compound & symmetry & system & theory & result \\
\hline
Mg4SnSiO8 & P3m1 & -1% uniaxial strain along [1-100] & PBEsol & electron effective mass 0.41 electron masses \\
GaLaPd$_2$Zn & I$\bar{4}$m2 & - & r²SCAN & volume 19.7 Å³ per atom \\
L12 Ni$_3$Pt & Pm$\bar{3}$m & 2p core orbital of nickel, reference: NiAl, in space group 221 & r²SCAN & binding energy from the Fermi level 851.97 eV; binding energy shift -0.83 eV; initial state part of the shift 0.08 eV; screening part of the shift -0.91 eV \\
CoFrS$_2$ & Immm & - & r2SCAN+rVV10 & mean Bader charge (Fr) 0.84 e; mean Bader charge (Co) 0.84 e; mean Bader charge (S) -0.84 e \\